Within r2SCAN+U, LaMn2O5 (space group No. 55) is found to have a bulk-to-shear modulus ratio of 2.15, a speed of longitudinal sound waves of 6.76 km s⁻¹, a shear wave velocity of 3.62 km s⁻¹, an average sound speed v_avg of 4.05 km s⁻¹, a Debye temperature θD of 526 K and a κ_min of 1.5 W/(m·K).
Within DFT (r2SCAN), Pt6GaBi (space group No. 123) (remark: metallic, and in good metals electrons carry most of the heat) is found to have a bulk-to-shear modulus ratio of 4.89, a speed of longitudinal sound waves of 3.74 km s⁻¹, a shear wave velocity of 1.50 km s⁻¹, an average sound speed v_avg of 1.70 km s⁻¹, a Debye temperature θD of 199 K and a κ_min of 0.58 W/(m·K).
Within DFT (r2SCAN), BaSn(AsO4)2 (space group No. 147) is found to have a bulk-to-shear modulus ratio of 1.46, a speed of longitudinal sound waves of 4.24 km s⁻¹, a shear wave velocity of 2.54 km s⁻¹, an average sound speed v_avg of 2.81 km s⁻¹, a Debye temperature θD of 341 K and a κ_min of 0.86 W/(m·K).
LaFe3Al9 (space group No. 12) was studied in DFT (r2SCAN) (remark: metallic, and in good metals electrons carry most of the heat), where its bulk-to-shear modulus ratio equals 1.34, its speed of longitudinal sound waves equals 6.83 km s⁻¹, its shear wave velocity equals 4.18 km s⁻¹, its average sound speed v_avg equals 4.61 km s⁻¹, its Debye temperature θD equals 549 K and its κ_min equals 1.4 W/(m·K).
Within r2SCAN+U, Mg6CrVO8 (space group No. 123) is found to have a bulk-to-shear modulus ratio of 1.51, a speed of longitudinal sound waves of 8.90 km s⁻¹, a shear wave velocity of 5.27 km s⁻¹, an average sound speed v_avg of 5.84 km s⁻¹, a Debye temperature θD of 818 K and a κ_min of 2.4 W/(m·K).
Ca6Au5Ge (space group Cmmm) was studied in DFT (r2SCAN) (remark: metallic, and in good metals electrons carry most of the heat), where its bulk-to-shear modulus ratio equals 2.15, its speed of longitudinal sound waves equals 3.41 km s⁻¹, its shear wave velocity equals 1.83 km s⁻¹, its average sound speed v_avg equals 2.04 km s⁻¹, its Debye temperature θD equals 212 K and its κ_min equals 0.48 W/(m·K).
Within DFT (r2SCAN), Pd5Zn (space group No. 65) (remark: metallic, and in good metals electrons carry most of the heat) is found to have a bulk-to-shear modulus ratio of 3.64, a speed of longitudinal sound waves of 4.62 km s⁻¹, a shear wave velocity of 2.07 km s⁻¹, an average sound speed v_avg of 2.34 km s⁻¹, a Debye temperature θD of 285 K and a κ_min of 0.82 W/(m·K).
Mg6Bi2N (space group No. 225) was studied in DFT (r2SCAN) (remark: metallic, and in good metals electrons carry most of the heat), where its bulk-to-shear modulus ratio equals 9.29, its speed of longitudinal sound waves equals 3.40 km s⁻¹, its shear wave velocity equals 1.04 km s⁻¹, its average sound speed v_avg equals 1.19 km s⁻¹, its Debye temperature θD equals 129 K and its κ_min equals 0.41 W/(m·K).
Sc2ZnGa8 (space group P4/mmm) was studied in DFT (r2SCAN) (remark: metallic, and in good metals electrons carry most of the heat), where its bulk-to-shear modulus ratio equals 3.50, its speed of longitudinal sound waves equals 4.15 km s⁻¹, its shear wave velocity equals 1.89 km s⁻¹, its average sound speed v_avg equals 2.13 km s⁻¹, its Debye temperature θD equals 245 K and its κ_min equals 0.66 W/(m·K).
Within DFT (r2SCAN), CaSc2S4 (space group No. 62) is found to have a bulk-to-shear modulus ratio of 1.88, a speed of longitudinal sound waves of 6.67 km s⁻¹, a shear wave velocity of 3.72 km s⁻¹, an average sound speed v_avg of 4.15 km s⁻¹, a Debye temperature θD of 449 K and a κ_min of 1.0 W/(m·K).
Within r2SCAN+rVV10, Sr5CaTe6 (space group No. 12) is found to have a bulk-to-shear modulus ratio of 1.57, a speed of longitudinal sound waves of 3.81 km s⁻¹, a shear wave velocity of 2.24 km s⁻¹, an average sound speed v_avg of 2.48 km s⁻¹, a Debye temperature θD of 223 K and a κ_min of 0.42 W/(m·K).
Within DFT (r2SCAN), YScAuZn (space group No. 216) (remark: metallic, and in good metals electrons carry most of the heat) is found to have a bulk-to-shear modulus ratio of 2.71, a speed of longitudinal sound waves of 4.10 km s⁻¹, a shear wave velocity of 2.04 km s⁻¹, an average sound speed v_avg of 2.29 km s⁻¹, a Debye temperature θD of 247 K and a κ_min of 0.60 W/(m·K).